Al2 As2 Ga1 P1 [Cm]
functional: GGA-PBE
remark: doubtful
electron band mass: 0.35 m_e